compound, symmetry, functional, result
Y2ScIn3Se6, "C2/m, monoclinic", r²SCAN+rVV10, average volume of yttrium atoms by Bader partitioning 15.2 Å^3; average volume of scandium atoms by Bader partitioning 11.1 Å^3; average volume of indium atoms by Bader partitioning 27.9 Å^3; average volume of selenium atoms by Bader partitioning 33.1 Å^3
Cr2Se9, "C2/c, monoclinic", r²SCAN+rVV10, average volume of chromium atoms by Bader partitioning 10.2 Å^3; average volume of selenium atoms by Bader partitioning 28.3 Å^3
BaIr2Ga2B, "P4/mmm, tetragonal", r²SCAN, average volume of barium atoms by Bader partitioning 24.9 Å^3; average volume of iridium atoms by Bader partitioning 20.4 Å^3; average volume of gallium atoms by Bader partitioning 17.9 Å^3; average volume of boron atoms by Bader partitioning 8.2 Å^3
RbLiSb2Se4, "Cmcm, orthorhombic", r²SCAN+rVV10, average volume of rubidium atoms by Bader partitioning 27.1 Å^3; average volume of lithium atoms by Bader partitioning 3.5 Å^3; average volume of antimony atoms by Bader partitioning 22.9 Å^3; average volume of selenium atoms by Bader partitioning 34.7 Å^3
Y3Cu2Ga7, "R-3m, rhombohedral", r²SCAN, average volume of yttrium atoms by Bader partitioning 16.6 Å^3; average volume of copper atoms by Bader partitioning 15.3 Å^3; average volume of gallium atoms by Bader partitioning 18.9 Å^3
SrAg6O4, Pnna, r²SCAN, average volume of silver atoms by Bader partitioning 19.0 Å^3; average volume of strontium atoms by Bader partitioning 16.4 Å^3; average volume of oxygen atoms by Bader partitioning 12.6 Å^3
Rb2NaZn2H5C4O14, P21/c, r²SCAN+rVV10, average volume of rubidium atoms by Bader partitioning 24.0 Å^3; average volume of sodium atoms by Bader partitioning 8.3 Å^3; average volume of zinc atoms by Bader partitioning 9.8 Å^3; average volume of hydrogen atoms by Bader partitioning 1.4 Å^3; average volume of carbon atoms by Bader partitioning 3.1 Å^3; average volume of oxygen atoms by Bader partitioning 14.9 Å^3
VRhP, "Pnma, orthorhombic", r²SCAN, average volume of vanadium atoms by Bader partitioning 10.1 Å^3; average volume of rhodium atoms by Bader partitioning 15.3 Å^3; average volume of phosphorus atoms by Bader partitioning 14.5 Å^3
Rb2CdH4, "Pnma, orthorhombic", r²SCAN, average volume of rubidium atoms by Bader partitioning 29.7 Å^3; average volume of cadmium atoms by Bader partitioning 24.8 Å^3; average volume of hydrogen atoms by Bader partitioning 14.7 Å^3